- W4FeIr5 (P4/mmm, no. 123): r2SCAN meta-GGA DOS at the Fermi level (SOC included) 0.45 per eV per atom, cohesive energy with SOC 6.95 eV per atom
- La2Ir3ZnAs4 (P-4m2, no. 115): r2SCAN meta-GGA DOS at the Fermi level (SOC included) 0.38 per eV per atom
- NiAgAu (P4/nmm): r2SCAN meta-GGA DOS at the Fermi level (SOC included) 0.59 per eV per atom
- Sc8PtIn3 (P63mc, no. 186): r2SCAN meta-GGA DOS at the Fermi level (SOC included) 0.43 per eV per atom
- ScAu3Al7 (R-3c): r2SCAN meta-GGA DOS at the Fermi level (SOC included) 0.18 per eV per atom
- Ba2Ir3CuSb4 (P-4m2): r2SCAN meta-GGA DOS at the Fermi level (SOC included) 0.52 per eV per atom
- Ca2RhAu3Ge4 (P-4m2, no. 115): r2SCAN meta-GGA DOS at the Fermi level (SOC included) 0.51 per eV per atom
- CoIr3 (R-3m, no. 166): r2SCAN meta-GGA DOS at the Fermi level (SOC included) 0.94 per eV per atom, cohesive energy with SOC 5.92 eV per atom
- PtAg8Au2 (Immm, no. 71): r2SCAN meta-GGA DOS at the Fermi level (SOC included) 0.28 per eV per atom
- ordered Hf0.25Zr0.75P (Pm-3m, no. 221): r2SCAN meta-GGA DOS at the Fermi level (SOC included) 0.45 per eV per atom, cohesive energy with SOC 6.01 eV per atom
- ScPtGaGe (Amm2, no. 38): r2SCAN meta-GGA DOS at the Fermi level (SOC included) 0.40 per eV per atom
- Ti2Co3Pt3 (Pmmm): r2SCAN meta-GGA DOS at the Fermi level (SOC included) 0.30 per eV per atom, cohesive energy with SOC 5.45 eV per atom
- Y3Zr2TaN6 (C2/m): r2SCAN meta-GGA DOS at the Fermi level (SOC included) 0.27 per eV per atom, cohesive energy with SOC 6.80 eV per atom
- La3Au9Ga2 (Immm): r2SCAN meta-GGA DOS at the Fermi level (SOC included) 0.53 per eV per atom
- Sr2Zn3Sn5 (Ibam, no. 72): r2SCAN meta-GGA DOS at the Fermi level (SOC included) 0.27 per eV per atom
- WCo7 (Fm-3m, no. 225): r2SCAN meta-GGA DOS at the Fermi level (SOC included) 0.91 per eV per atom, cohesive energy with SOC 4.82 eV per atom
- Ca2Pd3Bi4 (I4/mmm, no. 139): r²SCAN+rVV10 DOS at the Fermi level (SOC included) 0.40 per eV per atom
- Pd6SnBi2 (I4mm, no. 107): r2SCAN meta-GGA DOS at the Fermi level (SOC included) 0.36 per eV per atom
- CePtSi (I41md, no. 109): r2SCAN meta-GGA DOS at the Fermi level (SOC included) 1.14 per eV per atom
- Ba2IrSnN (P4/mmm): r²SCAN+rVV10 DOS at the Fermi level (SOC included) 0.66 per eV per atom
- Cr2GeTe6 (P-31m, no. 162): r²SCAN+rVV10 DOS at the Fermi level (SOC included) 0.40 per eV per atom
- RhPtIn (P63/mmc, no. 194): r2SCAN meta-GGA DOS at the Fermi level (SOC included) 0.70 per eV per atom
- Bi4As3 (R-3m, no. 166): r²SCAN+rVV10 DOS at the Fermi level (SOC included) 0.54 per eV per atom
- VNiAu (I4mm, no. 107): r2SCAN meta-GGA DOS at the Fermi level (SOC included) 0.45 per eV per atom
- Au3Si (Pmmn, no. 59): r2SCAN meta-GGA DOS at the Fermi level (SOC included) 0.27 per eV per atom
- Ca2NiPd3Sn4 (P-4m2, no. 115): r2SCAN meta-GGA DOS at the Fermi level (SOC included) 0.47 per eV per atom
- Ba2ZnSn (Fm-3m, no. 225): r2SCAN meta-GGA DOS at the Fermi level (SOC included) 0.03 per eV per atom
- Zr2IrCu (Pmc21, no. 26): r2SCAN meta-GGA DOS at the Fermi level (SOC included) 0.64 per eV per atom, cohesive energy with SOC 5.96 eV per atom
- Ta2Te (C2/m): r2SCAN meta-GGA DOS at the Fermi level (SOC included) 0.40 per eV per atom
- Cu5Au2Ga2 (P-1, no. 2): r2SCAN meta-GGA DOS at the Fermi level (SOC included) 0.25 per eV per atom
- Nb2RuAu (P4/mmm, no. 123): r2SCAN meta-GGA DOS at the Fermi level (SOC included) 0.93 per eV per atom
- Ta5Se8 (C2/m, no. 12): r2SCAN meta-GGA DOS at the Fermi level (SOC included) 0.23 per eV per atom